First-principles data

Within DFT-LDA, chalcopyrite CuAlSe₂ is found to have a unit cell volume (16 atoms) of 332.9 Å³ and a volume per atom of 20.81 Å³.

Zr₃N₄ (P6₃/m, No. 176) was studied in DFT (PBE), where its unit cell volume equals 211.8 Å³ and its number of atoms in the cell equals 14.